According to hybrid DFT (HSE06), Hf1 K2 S6 U2 [C2/m, #12] has a calculated minimum direct band gap of 0.54 eV. According to r2SCAN+rVV10, amorphous As19Se81 (remark: a learned potential made the glass; this method failed its lab check; its conductivities tend to be low) has a thermal conductivity at 100 K from Allen-Feldman theory of 0.129 W/mK, a thermal conductivity at 150 K from Allen-Feldman theory of 0.135 W/mK, a thermal conductivity at 200 K from Allen-Feldman theory of 0.138 W/mK, a thermal conductivity at 250 K from Allen-Feldman theory of 0.140 W/mK, a thermal conductivity at 400 K from Allen-Feldman theory of 0.141 W/mK and a thermal conductivity at 500 K from Allen-Feldman theory of 0.142 W/mK. According to hybrid DFT (HSE06), As4 Ba3 Mn4 Te5 Zn4 [P4_2/mmc, #131] has a calculated minimum direct band gap of 1.24 eV and a calculated fundamental gap including spin–orbit effects of 1.16 eV. According to r2SCAN+rVV10, Ba2 Li2 P1 Sb1 [P-6m2, #187] has an E_form of -1.10 eV/atom. According to DFT (r2SCAN), Na4Ga3Ge3O12Br sodalite has a Vzz(Na) of 0.09 ×10²¹ V/m², a Na-site field-gradient asymmetry parameter of 0.00, an abs(CQ) for Na of 0.225 MHz, a highest ν_NQR(Na) of 0.113 MHz, a Vzz(Ga) of -0.32 ×10²¹ V/m² and a Ga-site field-gradient asymmetry parameter of 0.00. According to DFT (r2SCAN), Ge2 P1 Pd6 [P-62m, #189] has a G of 47.0 GPa, a Young's modulus of 129 GPa, a negative ratio of transverse to axial strain of 0.38, a calculated density of 10.2 g cm⁻³, a bulk modulus under hydrostatic loading of 172 GPa and an AU of 1.4. At the DFT (r2SCAN) level, Al1 B6 Ti2 [P6/mmm, #191] shows a mean imaginary dielectric constant ε₂ due to interband transitions at wavelengths of 800 to 2500 nm of 27. According to r2SCAN+rVV10, Be(0001)/ZnCN2(110), lattice match 2 has a d_min (film–substrate) of 1.70 Å and an interface dipole Δ of -0.0419 eV. At the r2SCAN+rVV10 level, amorphous Sb36Ge28S19Te17 (remark: a learned potential made the glass) shows a cv (harmonic, 100 K) of 0.195 kJ/(kg K), a cv (harmonic, 150 K) of 0.228 kJ/(kg K), a cv (harmonic, 200 K) of 0.244 kJ/(kg K), a cv (harmonic, 250 K) of 0.253 kJ/(kg K), a cv (harmonic, 300 K) of 0.258 kJ/(kg K) and a cv (harmonic, 400 K) of 0.264 kJ/(kg K). At the DFT (PBEsol) level, Cu3 V1 [Pm-3m, #221] shows a longitudinal sound velocity vl (polycrystalline) of 5.229 km s⁻¹, an aggregate shear-wave velocity VS of 2.509 km s⁻¹ and a θD from elastic constants of 363.9 K. According to hybrid DFT (HSE06), LaRhZn4 [F-43m] has a calculated minimum direct band gap of 0.97 eV and a calculated fundamental gap including spin–orbit effects of 0.49 eV. At the DFT (r2SCAN) level, Pd2 Pt8 Ta1 [C2/m, #12] shows a C46 of 4.1 GPa. At the r2SCAN+U level, Bi2 Ni1 O6 [Pnnm, #58] shows a net magnetic moment μ of 0.00 μB per atom. At the DFT (r2SCAN) level, a (110)-oriented pyrochlore La2Hf2O7 surface (outermost layer half a layer of LaHf, subsurface 2 O, from the bulk band edges) shows a surface electron affinity (EA) of -0.43 eV. At the r2SCAN+U level, a (01-12)-oriented B2 Ge1 Mn1 O6 surface [R-3, #148] (outermost layer B, subsurface O, from the bulk band edges) shows a surface electron affinity (EA) of 3.13 eV. At the hybrid DFT (HSE06) level, Bi2 Pb4 Po2 S5 [R-3m, #166] shows a calculated Eg (monolayer) of 1.05 eV.